DFT results

trigonal N₂TeTi₂ [P3̄m1] was studied in r2SCAN, where its volume of the unit cell equals 71.53 Å³ and its number of atoms in the cell equals 5.